Calculated properties

r²SCAN gives Al3MnTi3Ge2 (P-62m) an EFG tensor eigenvalue Vzz for Ti of -2.60 ×10²¹ V/m², an EFG asymmetry parameter η at the Ti site of 0.46, a Ti quadrupolar coupling constant CQ (absolute value) of 15.5 MHz, a max. NQR freq. (Ti) of 3.25 MHz, an EFG tensor eigenvalue Vzz for Mn of -0.70 ×10²¹ V/m² and an EFG asymmetry parameter η at the Mn site of 0.00. r²SCAN gives Mo3Mn3C (Fd-3m) an EFG tensor eigenvalue Vzz for Mo of -4.28 ×10²¹ V/m², an EFG asymmetry parameter η at the Mo site of 0.98, a Mo quadrupolar coupling constant CQ (absolute value) of 2.28 MHz, a max. NQR freq. (Mo) of 0.604 MHz, an EFG tensor eigenvalue Vzz for C of 0.15 ×10²¹ V/m² and an EFG asymmetry parameter η at the C site of 0.00. r²SCAN gives Mg5In6Sn (Immm) an EFG tensor eigenvalue Vzz for Sn of 6.86 ×10²¹ V/m² and an EFG asymmetry parameter η at the Sn site of 0.36. r²SCAN gives Al3CuCo2 (P4/mmm) an EFG tensor eigenvalue Vzz for Co of -0.76 ×10²¹ V/m², an EFG asymmetry parameter η at the Co site of 0.95, a Co quadrupolar coupling constant CQ (absolute value) of 7.73 MHz, a max. NQR freq. (Co) of 1.50 MHz, an EFG tensor eigenvalue Vzz for Cu of -0.89 ×10²¹ V/m² and an EFG asymmetry parameter η at the Cu site of 0.06.